| Formula | Space group | System | Method | Remark | Result | experiment |
|---|---|---|---|---|---|---|
| AgAuSn | F-43m, No. 216 | - | SevenNet-0 (machine-learned potential) | - | incompressibility 67 GPa | - |
| Sr3BiP | Pnma, No. 62 | absolute temperature 600 K | r2SCAN+rVV10 | - | phonon thermal conductivity (κph) 0.47 W/mK; phonon thermal conductivity of the isotopically pure crystal 0.47 W/mK; lattice thermal conductivity at a crystallite size of 100 nm 0.43 W/mK; lattice thermal diffusivity (D_lat) 0.42 mm²/s; CV 1.11 MJ/(m³ K); heat-capacity-weighted anharmonic linewidth (% of frequency) 6.3 | - |
| GdZnPO | R-3m, No. 166 | absolute temperature 600 K | r²SCAN | - | cubic anharmonic force as a percentage of the harmonic force at classical thermal displacements 24; percentage of the inverse lifetime of heat-carrying phonons due to four-phonon collisions 12; percentage contribution of tunneling to thermal conductivity 6 | - |
| Y2GaSi2 | C2/m, No. 12 | - | r²SCAN | - | ħω_p 2.85 eV; root mean square (RMS) electron velocity on the Fermi surface 4.13 ×10⁵ m/s; product of electrical resistivity ρ and carrier mean free path λ 27.3 ×10⁻¹⁶ Ω m²; minimum plasma energy ħω_p 2.51 eV; Drude plasma energy (maximum over directions) 3.36 eV; resistivity × MFP along the best axis 19.5 ×10⁻¹⁶ Ω m² | - |
| pyrope (Mg3Al2Si3O12) | - | Ce incorporated on the Mg sublattice (Ce_{Mg}), in the growth environment that most promotes this defect | r2SCAN with HSE06 band edges | - | defect formation enthalpy with the Fermi energy at midgap 0.58 eV | - |
| K5TlF8 | I-4, No. 82 | - | r²SCAN | - | average electron effective mass 1.20 m_e | - |
| SrPdAl3 | Cmcm, No. 63 | - | r²SCAN | - | ε2 at 0.5 eV excluding the intraband (Drude) term 55; ε2 at 0.75 eV excluding the intraband (Drude) term 51; ε2 at 1 eV excluding the intraband (Drude) term 41; ε2 at 1.25 eV excluding the intraband (Drude) term 33; ε2 at 1.5 eV excluding the intraband (Drude) term 24; ε2 at 2 eV excluding the intraband (Drude) term 16 | - |
| BaCuPH | P4/nmm, No. 129 | - | r2SCAN+rVV10 | - | lowest plasma energy Ep over electric-field directions 0.59 eV; second-highest principal plasma energy divided by the highest 1; total solar absorptance of a smooth, flat surface 64 %; luminous transmittance in daylight (10 nm film) 57 %; localised surface plasmon Q factor (−ε1/ε2) for 1064 nm light 0.87; 1064 nm reflectivity 64 % | - |
| TlPbSe2 | Pmmn | - | vdW-DF3-opt2 | - | mean atomic volume 28.4 A^3/atom | - |
| K2ScHCl6 | C2/m, No. 12 | - | r2SCAN+rVV10 | - | average Bader charge of K 0.88 e; average Bader charge of Sc 2.00 e; average Bader charge of H 0.41 e; average Bader charge of Cl -0.70 e | - |
| Ba3Cr2NbO9 | P-3m1, No. 164 | - | r2SCAN+U | metallic, and in good metals electrons carry most of the heat | Pugh's ratio B/G 1.60; longitudinal wave speed cL 6.93 km/s; transverse sound velocity 4.05 km/s; Debye-averaged speed of sound 4.49 km/s; Debye temperature 572 K; minimum lattice thermal conductivity 1.5 W/mK | - |
| jokokuite (MnSO4·5H2O) | - | - | r2SCAN+U+rVV10 | - | formation energy relative to the convex hull 0.0 meV per atom; calculated density 2.20 g/cm3 | density = 2.103 g/cm³ (given as specific gravity) |
| ZrGeTe3Se | Cmc2_1, No. 36 | - | r2SCAN+rVV10 shifted to the HSE06 gap | - | long-wavelength limit of the optical refractive index n∞ 3.74; electronic contribution to the dielectric constant 14.0; real part of the complex refractive index at 589 nm 4.02; long-wavelength birefringence 0.596; birefringence value (Δn) at λ = 589 nm 0.982; direct optical absorption onset E_onset at 1 μm⁻¹ 0.90 eV | - |
| Ni2AuIn | P4/mmm, No. 123 | - | WC | doubtful: the average over energy may be far from the value at the Fermi level itself, and can even change the other way | electronic DOS in a window of about ±0.4 eV centered on the Fermi energy 0.597 states/eV per atom | - |
| elpasolite K2LiAlH6 | - | - | r²SCAN | - | G 27 GPa; Young's modulus E 63 GPa | - |
| CsCu2BiCl6 | R-3, No. 148 | - | r2SCAN+D4 | - | lowest Γ-point phonon frequency excluding acoustic modes (imaginary reported as negative) 18.09 cm-1; average high-frequency dielectric constant 3.311; static refractive index n(0) averaged over directions 1.820; signed birefringence (nε − nω) -0.300 | - |
| LaY2Ru2 | P4/mbm, No. 127 | - | r²SCAN | - | E_form -0.21 eV/atom | - |
| Cu5Au6Zn | Immm, No. 71 | - | r²SCAN | - | average interband ε₂ between 800 and 2500 nm 7.3 | - |
| CaPdPtSi2 | I-4m2, No. 119 | - | r²SCAN | - | incompressibility 122 GPa | - |
| Zn3TeS2 | I212121 | +1% biaxial strain in the (001) plane | GGA-PBEsol | doubtful | static dielectric constant ε0 18.4 | - |
| BClBrI | P2_1/m, No. 11 | P = 2 GPa | HSE06+D3 | - | theoretical E_gap 4.11 eV | - |
| Ni2O3 | R-3, No. 148 | - | r2SCAN+U | - | mean atomic volume 9.1 A^3/atom | - |
| Ni7Cu | Fm-3m | - | r²SCAN | - | reflectance at a wavelength of 450 nm 67 %; reflectance at a wavelength of 550 nm 66 %; reflectance at a wavelength of 633 nm 68 %; reflectance at a wavelength of 650 nm 68 % | - |
| Cs3CdBr5 | I4/mcm, No. 140 | - | r2SCAN and r2SCAN+rVV10 | - | electronic contribution to the dielectric constant 2.90; lattice contribution to the permittivity ε_latt 3.71; refractive index n 1.70; Δn 0.010; below-gap reflectance 0.068; electronic polarizability 32.5 Å³ per formula unit | - |
| beta-Na2S2 | P63/mmc | - | r2SCAN shifted to the HSE06 gap | - | RI at 589 nm (polarization ⊥ c) 1.90; real part of the refractive index for E ∥ c at 589 nm 2.36 | - |
| TiSi2(010) (Cmcm)/tetragonal SrO2(001) stack | - | - | r2SCAN+rVV10 with HSE06 band edges | this method failed a lab check: a barrier's change between two metals on one substrate | electron barrier height 3.85 eV; hole barrier height 0.85 eV | - |
| SrAg2SnF8 | P2/m, No. 10 | - | r²SCAN | - | Ag phonon band center 82 cm-1; Sr phonon band center 126 cm-1; Sn phonon band center 207 cm-1; F phonon band center 275 cm-1 | - |
| Cu2MgSiTeSe3 | Cm, No. 8 | - | r²SCAN | - | refractive index for light polarized along the b axis 2.716; index of refraction (polarization at polar angle 86° from z, azimuth 180° from x) 2.749; index of refraction (polarization at polar angle 4° from z, azimuth 0° from x) 2.880 | - |
| ZnCo2Se4 | Fd-3m, No. 227 | - | r²SCAN | - | electronic contribution to the dielectric constant 14.7; lattice contribution to the permittivity ε_latt 0.77; refractive index n 3.84; Δn 0.000; below-gap reflectance 0.344; electronic polarizability 25.4 Å³ per formula unit | - |
| PoCl3F | C2/m, No. 12 | - | r2SCAN+rVV10 shifted to the HSE06 gap | - | refractive index for 589 nm light polarised at an angle of 27° to the a-axis 1.96; n(589 nm) at 53° from c 2.03; index of refraction along b at a wavelength of 589 nm 2.33 | - |
| ordered HgAs0.25P1.75 | P1, No. 1 | - | r²SCAN | - | average high-frequency dielectric constant 12.00; static refractive index n(0) averaged over directions 3.464 | - |
| Rh2(TeO3)3 | P63/m | - | r²SCAN | - | area-averaged γ of the equilibrium crystal shape (ECS) 0.62 J m-2; fractional area of the dominant set of symmetry-equivalent faces on the Wulff polyhedron 45 %; Wulff shape flatness 1; elongation of the crystal's equilibrium form 1.22; sphericity of the Wulff shape 0.94; ΔEf (5 nm particle) -0.882 eV/atom | - |